Simulation summary

r2SCAN+rVV10+SOC run on trigonal Cd3Zn5S6Te2 (P3m1) finished: directional harmonic mean hole mass ⟨1/m_h*⟩⁻¹ = 0.285 mₑ
rVV10 run on monoclinic C10Cl4N4S4 (P2_1/c) (remark: doubtful) finished: directional harmonic mean hole mass ⟨1/m_h*⟩⁻¹ = 8.399 mₑ
r2SCAN run on rhombohedral Be2Zn5S7 (R3m), +3% biaxial strain in the (0001) plane, other dimensions held finished: directional harmonic mean hole mass ⟨1/m_h*⟩⁻¹ = 0.598 mₑ, ΔE vs. the undeformed cell = 18.44 meV per atom, average in-plane normal stress (+ tensile, − compressive) = 5.095 GPa
LDA run on monoclinic GaNF (C2/m) finished: directional harmonic mean hole mass ⟨1/m_h*⟩⁻¹ = 1.499 mₑ
LDA+SOC run on rhombohedral K3RbBeAs2 (R3m) (remark: doubtful) finished: directional harmonic mean hole mass ⟨1/m_h*⟩⁻¹ = 2.691 mₑ
rev-vdW-DF2 run on monoclinic TlInCl6 (C2), -1.2% biaxial strain in the (001) plane (remark: doubtful) finished: directional harmonic mean hole mass ⟨1/m_h*⟩⁻¹ = 2.362 mₑ
r2SCAN run on Pb2ZrSnO6 (Pmm2), +1% biaxial strain in the (001) plane (remark: doubtful) finished: directional harmonic mean hole mass ⟨1/m_h*⟩⁻¹ = 1.386 mₑ
SOGGA11 run on monoclinic Cd4HgSTe4 (Cm) finished: directional harmonic mean hole mass ⟨1/m_h*⟩⁻¹ = 0.303 mₑ
PBEsol run on monoclinic ferrous pyrophosphate (C2/m), -0.5% uniaxial strain along [010] (remark: doubtful: the gap is so narrow that the bands may be inverted) finished: directional harmonic mean hole mass ⟨1/m_h*⟩⁻¹ = 5.190 mₑ
PBEsol run on trigonal YScAlN3 (P3m1) (remark: doubtful: the gap is so narrow that the bands may be inverted) finished: directional harmonic mean hole mass ⟨1/m_h*⟩⁻¹ = 0.431 mₑ
mBJ run on triclinic Ag4In4S6TeSe (P1) finished: directional harmonic mean hole mass ⟨1/m_h*⟩⁻¹ = 0.657 mₑ
MGGAC run on tetragonal MgGe2S2Se (I4/mmm) finished: directional harmonic mean hole mass ⟨1/m_h*⟩⁻¹ = 0.124 mₑ, 50th-percentile optical transition energy = 2.787 eV